Simulation summary

With GGA-PBEsol, we obtain for Sc3Ru2Pt (Cmmm) a lowest optical-branch frequency at the BZ center (negative for an imaginary mode) of 100.9 1/cm, a total EPC strength λ of 0.142 and an electron mean free path (EMFP) at 300 K of 23.82 nm.